cubic Al7Cu16Dy6 (Fm-3m, cubic) by r2SCAN => incompressibility 104 GPa